Formula & Symmetry & Case & Method & Remark & Cleaving energy [J m-2] \\
\hline
rhombohedral SiP & R-3m & nanosheet, 1L & PET-MAD-S 1.6+D3(BJ) (machine-learned potential) & - & 0.29 \\
ScTe3 & Cmcm & sheet, 1 layer & r2SCAN+D3(BJ) & doubtful & 0.40 \\